First-principles data

Q: What does r2SCAN meta-GGA give for Mg2CaP2 (P-3m1, #164)?
A: The nearest neighbours (Mg–P) is 2.56 Å and the nearest neighbours (Ca–P) is 3.01 Å.

Q: What does r2SCAN meta-GGA give for the (112) surface of TiPd5Si (P4/mmm)?
A: The adsorption energy of H by r2SCAN is -0.75 eV, the adsorption energy of O by r2SCAN is -0.84 eV and the adsorption energy of H less that of O by r2SCAN is 0.09 eV.

Q: What does r2SCAN+U+rVV10 give for NiSbO2Cl (P2_1/m, #11)?
A: The energy above hull is 77 meV/atom, the density is 5.27 g/cm³ and the formation energy with spin-orbit coupling is -1.230 eV/atom.

Q: What does r2SCAN meta-GGA give for Ga2MoTi3 (P4/mmm, #123) (remark: metallic, and in good metals electrons carry most of the heat)?
A: The bulk over shear modulus is 2.72, the longitudinal sound speed is 5.57 km/s, the transverse sound speed is 2.77 km/s, the mean sound speed is 3.10 km/s, the Debye temperature is 369 K and the minimum lattice thermal conductivity is 0.98 W/(m K).